DFT results

monoclinic Ca₃Pd₄Si₂ (space group C2/m, #12) / r2SCAN meta-GGA / shear modulus μ: 26.4 GPa / Young's modulus E: 71.4 GPa / negative ratio of transverse to axial strain: 0.35 / density: 5.48 g/cm^3 / bulk modulus: 77.1 GPa / universal anisotropy index A^U: 1.1
orthorhombic La₂Ir₅Zn₅ (space group Pmmm, #47) / r2SCAN meta-GGA / shear modulus μ: 68.5 GPa / Young's modulus E: 179 GPa / negative ratio of transverse to axial strain: 0.31 / density: 12.5 g/cm^3 / bulk modulus: 157 GPa / universal anisotropy index A^U: 0.16
hexagonal Zr₆CoSe₂ (space group P-62m, #189) / r2SCAN meta-GGA / shear modulus μ: 70.9 GPa / Young's modulus E: 180 GPa / negative ratio of transverse to axial strain: 0.27 / density: 7.29 g/cm^3 / bulk modulus: 128 GPa / universal anisotropy index A^U: 0.04
monoclinic Ca₂Mn₂N₃ (space group C2/m, #12) / r2SCAN meta-GGA / shear modulus μ: 63.9 GPa / Young's modulus E: 160 GPa / negative ratio of transverse to axial strain: 0.25 / density: 4.14 g/cm^3 / bulk modulus: 108 GPa / universal anisotropy index A^U: 0.38
cubic double perovskite Ba₂ZnWO₆ / r2SCAN meta-GGA / shear modulus μ: 62 GPa / Young's modulus E: 162 GPa
In2(HPO3)3 (space group P63/m) / r2SCAN meta-GGA / shear modulus μ: 13.9 GPa / Young's modulus E: 33.9 GPa / negative ratio of transverse to axial strain: 0.22 / density: 3.37 g/cm^3 / bulk modulus: 17.2 GPa / universal anisotropy index A^U: 2.3
triclinic Al₂Sn₄O₁₁ (space group P-1, #2) / r2SCAN+rVV10 / shear modulus μ: 70 GPa / Young's modulus E: 183 GPa
Gd6WO12 (space group R-3) / r2SCAN meta-GGA / shear modulus μ: 68 GPa / Young's modulus E: 178 GPa
hexagonal Ti₂AlB₆ (space group P6/mmm, #191) / r2SCAN meta-GGA / shear modulus μ: 224 GPa / Young's modulus E: 513 GPa / negative ratio of transverse to axial strain: 0.15 / density: 4.10 g/cm^3 / bulk modulus: 240 GPa / universal anisotropy index A^U: 0.16
La6AsP2S3 (space group C2/m) / r2SCAN+rVV10 / shear modulus μ: 46.6 GPa / Young's modulus E: 117 GPa / negative ratio of transverse to axial strain: 0.26 / density: 5.51 g/cm^3 / bulk modulus: 80.9 GPa / universal anisotropy index A^U: 1.2
CH2O2F2·HF (space group P21) / r2SCAN+rVV10 / shear modulus μ: 7 GPa / Young's modulus E: 17 GPa
hexagonal Cr₄ZnC₂P (space group P-6m2, #187) / r2SCAN meta-GGA / shear modulus μ: 70.9 GPa / Young's modulus E: 178 GPa / negative ratio of transverse to axial strain: 0.26 / density: 5.91 g/cm^3 / bulk modulus: 122 GPa / universal anisotropy index A^U: 0.55